We ran DFT-r2SCAN on NiAu4Zn5 (P4/mmm) and found that its formation energy relative to the convex hull is 21 meV per atom, its cohesive energy (E_coh) is 2.79 eV/atom, its density of states at the Fermi energy is 0.29 per eV per atom, its bare linear specific-heat coefficient γ_b is 6.8 mJ/(mol K²), its density ρ is 13.16 g/cm^3 and its formation energy per atom including spin-orbit coupling is -0.222 eV/atom.

When cesium chromium zirconium oxide (CsCr2ZrO8) (P-3m1) is calculated with r²SCAN+U, the formation energy relative to the convex hull is 62 meV per atom, the density of states at the Fermi energy is 0.28 per eV per atom, the bare linear specific-heat coefficient γ_b is 7.9 mJ/(mol K²) and the density ρ is 3.36 g/cm^3.